Crystal & Space group & Functional & Result \\
\hline
mcbirneyite (copper(II) orthovanadate) & - & PBEsol+DMFT at 600 K, paramagnetic & largest instantaneous local moment along one axis by DMFT 0.96 μB; paramagnet's largest lasting local moment along one axis by DMFT 0.88 μB \\
TiGa3 & Pm-3m & r2SCAN & interband ε2 (0.5 eV) 57; interband ε2 (0.75 eV) 37; interband ε2 (1 eV) 27; interband ε2 (1.25 eV) 18; interband ε2 (1.5 eV) 14; interband ε2 (2 eV) 17 \\
KRu(PO4)2 & P-1 & r2SCAN & field gradient Vzz (K) -1.94 ×10²¹ V/m²; field gradient's asymmetry (K) 0.17; quadrupole coupling size (K) 2.82 MHz; highest NQR line (K) 1.42 MHz; field gradient Vzz (Ru) 2.65 ×10²¹ V/m²; field gradient's asymmetry (Ru) 0.56 \\
LiAgGaBr5 & C2/c, No. 15 & r2SCAN+rVV10 shifted to the HSE06 gap & refractive index at long wavelengths 1.90; electronic permittivity 3.62; refractive index at 589 nm 1.95; birefringence at long wavelengths 0.069; birefringence at 589 nm 0.077; Abbe number 25 \\
CH6Br3CaP & P1, No. 1 & r2SCAN+rVV10 & electrons per atom (filled shells, C 2p) 3.5; electrons per atom (filled shells, P 3p) 2.9; electrons per atom (filled shells, H 1s) 0.7; band centre from the valence band top (filled shells, H 1s) -5.32 eV; electrons per atom (filled shells, Br 4p) 5.7; band centre from the valence band top (filled shells, Br 4p) -0.86 eV \\
Y(SH)2I & P2_1/m, No. 11 & r2SCAN+rVV10 & hole mass (at 2° from the normal to the bc plane) 1.4 m_e; hole mass (at 2° from c) 1.8 m_e; hole mass (along b) 2.6 m_e \\
Y3RhIr2Zn2Sn & Amm2 & r2SCAN & field gradient Vzz (Rh) 3.78 ×10²¹ V/m²; field gradient Vzz (Zn) -1.66 ×10²¹ V/m²; field gradient's asymmetry (Zn) 0.63; quadrupole coupling size (Zn) 4.89 MHz; highest NQR line (Zn) 1.38 MHz \\
YAg3Ti4O12 & Im-3 & r2SCAN & mean Bader charge (Ag) 0.93 e; mean Bader charge (Y) 2.27 e; mean Bader charge (Ti) 2.35 e; mean Bader charge (O) -1.20 e \\